Simulation summary

GaRhRuZr (space group F-43m, #216)
functional: r²SCAN
unit-cell volume (Z = 4): 245.8 Å³

NaO₈Sb₃ (space group P2, #3)
functional: DFT-LDA
unit cell volume: 137.2 Å³
number of formula units Z: 1

MnVO4 (space group Cmmm)
functional: GGA-PBEsol
volume of the unit cell (Z = 2): 112.2 Å³
volume per atom: 9.353 Å³

In₃LaO₉Y₂ (space group P6₃, #173)
functional: HSE
volume of the conventional unit cell (Z = 2): 433.5 Å³

MoO₂V (space group R-3m, #166)
functional: GGA-PBEsol
unit cell volume (hexagonal axes, 12 atoms): 124.2 Å³

CdPtGe (space group Pnma)
functional: GGA-PBEsol
unit cell volume: 209.5 Å³
number of atoms in the cell: 12

CaCl₆Na₂Sn (space group R3, #146)
functional: HSE
conventional cell volume (hexagonal axes, 30 atoms): 829.5 Å³

YbPdAs (space group P-62m)
functional: r²SCAN
remark: doubtful: the pseudopotential, basis or grid may have caused an error
volume of the conventional unit cell: 169.5 Å³
number of atoms in the cell: 9